Computed values

| formula | symmetry | system | functional | remark | computed E$_{gap}$ [eV] |
|---|---|---|---|---|---|
| ZrTiN | Cmmm | - | DFT-HSE06 | - | 0.00 |
| BaPd4O8 | R-3m | on the lattice of BaNi4O8 | DFT-HSE06 | doubtful: a missing or small moment may come from starting with too little spin, or none | 0.00 |
| LaIBrF | R3m | - | DFT-HSE06 | - | 4.00 |
| ScPaHf23Si7O64 | P1 | - | DFT-HSE06 | - | 5.46 |
| Cd$_{5}$Hg$_{3}$S$_{8}$ | P3m1 | - | RS-DDH | - | 1.28 |
| Sr2PdTeO6 | C2/m | - | DFT-HSE06 | - | 3.22 |
| Ac$_{4}$TiO$_{4}$Se$_{4}$ | C2/m | - | DFT-HSE06 | - | 1.56 |
| HoI2Cl | C2/m | - | DFT-HSE06 | 4f levels left out | 3.83 |
| Nb$_{5}$Cu$_{4}$Pb$_{5}$ | Cmmm | - | r2SCAN+U | - | 0.00 |
| HfZrSe$_{6}$ | Pm | - | DFT-HSE06 | - | 0.99 |
| Ag$_{4}$PtCu$_{3}$ | C2/m | - | DFT-PBEsol | - | 0.00 |
| Gd$_{2}$O$_{2}$Te | I4/mmm | - | DFT-r2SCAN | - | 1.78 |
| SiTe$_{2}$ | I-42d | ε_[001] = +1.6%, uniaxial | r2SCANh | - | 1.83 |
| diamond-cubic Ge | - | - | r2SCANh | - | 0.87 |
| La$_{3}$Pt$_{2}$O$_{7}$ | I4/mmm | - | DFT-HSE06 | - | 0.00 |
| Cd$_{2}$GeSiN$_{4}$ | I-42m | biaxially strained by +1.5% in the (001) plane | DFT-HSE06 | - | 1.63 |